Computed values

We ran r²SCAN on Y2VO8P in I-4m2, no. 119 and found that its ε∞ is 3.55, its ionic contribution to the dielectric constant is 6.47, its n is 1.88, its refractive index anisotropy (Δn) is 0.162, its R (below Eg) is 0.094 and its electronic polarizability is 16.7 Å³ per formula unit.
We ran r²SCAN on ZrPd7Sn2 in I4/mmm and found that its closest Pd–Sn contact distance is 2.68 Å, its distance between nearest palladium atoms is 2.81 Å and its closest Zr–Pd contact distance is 2.81 Å.